{"compound": "BiCrO3", "space_group": "R3m", "method": "r2SCAN+U", "formation energy [eV/atom]": -1.83}
{"compound": "MgHg₃O₄", "space_group": "Cmcm, No. 63", "method": "rev-vdW-DF2", "remark": "doubtful: it includes the strain energy of another functional's geometry", "formation energy [eV/atom]": -0.90}